crystal	symmetry	method	remark	E_f [eV/atom]
α′-V₂NaO₅	-	DFT (PBEsol)	-	-2.4
CsGe₂VBr₈	No. 147	r2SCAN+U+rVV10	-	-1.0
Zr₂Se₃	No. 15	DFT (r2SCAN)	-	-1.5
Mg₂LaLi	No. 225	DFT (r2SCAN)	-	0.0
Hg₂SrF₈	No. 82	DFT (r2SCAN)	-	-2.1
PaRb₂Cl₇	No. 15	r2SCAN+rVV10	-	-2.3
spinel LiTi2O4	Fd-3m	DFT (r2SCAN)	-	-3.1
MgAg₂SiSe₄	No. 82	hybrid DFT (HSE06)	-	-0.6
Ir₃Mo	No. 194	DFT (r2SCAN)	-	-0.4
Bi₂ZnSrCa	No. 36	PBEsol+D3(BJ)	doubtful: it includes the strain energy of another functional's geometry	-0.6
Pt₆La₂SiB	No. 107	DFT (r2SCAN)	-	-1.1
ZnPdRhMg	No. 216	OFR2	-	-0.5
ScSrS₂	No. 166	RPA@r2SCAN	-	-2.2
ThLaC	No. 160	r2SCAN+rVV10	-	-0.2
NbGaCa₄O₈	No. 14	DFT (r2SCAN)	-	-3.0
Al₂In₂La	No. 139	DFT-LDA	doubtful: it includes the strain energy of another functional's geometry	-0.3
Cu2CdGeTeSSe2	Cm	DFT (PBEsol)	-	-0.3
cesium bromodichloride (CsBrCl₂)	No. 166	vdW-DF-cx	-	-1.5
Sn₄Co₂Sc₃	No. 12	DFT (r2SCAN)	-	-0.4
iron diboride (FeB₂)	No. 191	PET-OMat-S (machine-learned potential)	-	-0.1
NiZnO₂	No. 166	hybrid DFT (HSE06)	-	-1.4
Ni₃Si₄	No. 12	hybrid DFT (HSE06)	doubtful: it includes the strain energy of another functional's geometry	-0.4
CuZrMg₂	No. 123	SevenNet-0 (machine-learned potential)	doubtful: it relaxed to a cell whose proportions differ from the given one's by over 8%	0.0
SnCu₂MgTe₄	No. 111	PET-OMat-S (machine-learned potential)	-	-0.3
matlockite-type bismuth(III) oxyiodide	-	r2SCAN, corrected for spin-orbit coupling	-	-0.9
ordered GaP₀.₂₅Sb₀.₇₅	No. 160	PET-OMAD-S (machine-learned potential)	-	-0.1
Zr₃CN₂	No. 187	DFT-LDA	doubtful: it includes the strain energy of another functional's geometry	-1.7
In₂ScCsI₆	No. 146	r2SCAN+rVV10	-	-1.1
NbIn2	P4/mmm	DFT (r2SCAN)	-	-0.1
TaSr₂NO₃	No. 63	DFT (r2SCAN)	-	-2.8
Cs2PbBr3F	Immm	r2SCAN+rVV10	-	-1.9
Ga₅N₂P₂Sb	No. 119	DFT (r2SCAN)	-	-0.2